Calculated properties

Nb2 Pd1 Se6 in C2/m, no. 12 | r²SCAN+DMFT at 600 K with a fixed double counting | DMFT magnetic-ion character of the band-edge states (lesser of the two edge values, 0 if there is no gap or a broad band defines it) 0.00 %